{"formula": "Ruddlesden-Popper Sr3Fe2O6", "sg": "I4/mmm", "xc": "r2SCAN+U", "bulk over shear modulus": 2.02, "longitudinal sound speed [km/s]": 6.27, "transverse sound speed [km/s]": 3.42, "mean sound speed [km/s]": 3.82, "Debye temperature [K]": 474, "minimum lattice thermal conductivity [W/(m K)]": 1.3}
{"formula": "intermetallic Ca2In8Ga", "sg": "P4/mmm", "xc": "r²SCAN", "resistivity times mean free path along worst axis [×10⁻¹⁶ Ω m²]": 16.5}
{"formula": "Ca2Mg2CuP3", "sg": "P63/mmc", "case": "holes", "xc": "HSE06 + SOC", "Seebeck coefficient at 600 K (doping 1e+18 per cm³) [μV/K]": 569, "Seebeck coefficient at 600 K (doping 1e+19 per cm³) [μV/K]": 371, "Seebeck coefficient at 600 K (doping 1e+20 per cm³) [μV/K]": 177, "Seebeck coefficient at 600 K (doping 1e+21 per cm³) [μV/K]": 28}
{"formula": "intermetallic Y4TiIr5", "sg": "P4/mmm", "xc": "r²SCAN", "shear modulus [GPa]": 58.8, "Young's modulus [GPa]": 156, "Poisson ratio": 0.33, "density [g/cm³]": 12, "hydrostatic bulk modulus [GPa]": 152, "universal anisotropy index": 0.05}
{"formula": "indium gallium telluride (In5GaTe8)", "sg": "I-4", "xc": "r²SCAN", "energy of formation [eV/atom]": -0.35}
{"formula": "intermetallic Y2GaSn", "sg": "P2_1/m", "xc": "r²SCAN", "mean Bader charge (Y) [e]": 1.55, "mean Bader charge (Ga) [e]": -1.47, "mean Bader charge (Sn) [e]": -1.63}
{"formula": "intermetallic Ag6SnBi", "sg": "Pmm2", "xc": "r²SCAN", "states at the Fermi level [per eV per atom]": 0.25}
{"formula": "C12H18BBrN3P", "sg": "P-1", "xc": "r2SCAN+rVV10", "elastic constant (C11) [GPa]": 15.3, "elastic constant (C12) [GPa]": 8.1, "elastic constant (C13) [GPa]": 8.7, "elastic constant (C22) [GPa]": 13.0, "elastic constant (C23) [GPa]": 6.7, "elastic constant (C33) [GPa]": 11.2}
{"formula": "yttrium indium oxide (Y6In3O2)", "sg": "I4/mmm", "xc": "r²SCAN", "remark": "metallic, and in good metals electrons carry most of the heat", "electronic thermal conductivity by Wiedemann Franz at 300 K [W/(m K)]": 9.7, "bulk over shear modulus": 2.11, "longitudinal sound speed [km/s]": 4.52, "transverse sound speed [km/s]": 2.44, "mean sound speed [km/s]": 2.72, "Debye temperature [K]": 278, "minimum lattice thermal conductivity [W/(m K)]": 0.62}
{"formula": "La2Zn6Ge3", "sg": "P-62m", "case": "(0001) surface, ending in La2Zn3 over Zn3Ge3", "xc": "r²SCAN", "work function [eV]": 3.30}
{"formula": "C2/m CuAl(001) on Pm-3m KMnF3(100)", "xc": "r2SCAN+rVV10 with HSE06 band edges", "remark": "this method failed a lab check: a barrier's change between two metals on one substrate", "electron barrier [eV]": 1.78, "hole barrier [eV]": 3.29}
{"formula": "C3H5LiO2", "sg": "P2_1/c", "xc": "r2SCAN+rVV10", "electron mass within layers [m_e]": 2.8, "electron density of states mass [m_e]": 4.7, "effective density of conduction states at 300 K [per cm³]": 2.6e+20, "distance to the next conduction band [eV]": 0.07, "hole mass [m_e]": 31, "hole mass within layers [m_e]": 24}